crystal & space group & system & functional & remark & result \\
\hline
scheelite LuNbO4 & I41/a & N on O's site & r2SCAN with HSE06 band edges & further charges may be stable & E_ZPL (electron capture, initial charge 0) 3.51 eV; relaxation energy for electron capture in charge state 0 1.19 eV; average vibrational quantum for electron capture by a centre of charge 0 59 meV; Huang–Rhys factor S (lower bound, electron capture, q = 0) 20.3; classical barrier height E_b for radiationless electron capture at defect charge 0 1.14 eV; luminescence band maximum for radiative capture of an electron by the defect with charge 0 2.33 eV \\
CaTi2O5 & Pbam, orthorhombic & Ca_Ti, Wyckoff position 4h (0.12, 0.64, 0.5) & r2SCAN with HSE06 band edges & - & E_ZPL (electron capture, initial charge -1) 2.88 eV; relaxation energy for electron capture in charge state -1 1.32 eV; average vibrational quantum for electron capture by a centre of charge -1 63 meV; Huang–Rhys factor S (lower bound, electron capture, q = -1) 21.1; classical barrier height E_b for radiationless electron capture at defect charge -1 0.46 eV; luminescence band maximum for radiative capture of an electron by the defect with charge -1 1.56 eV \\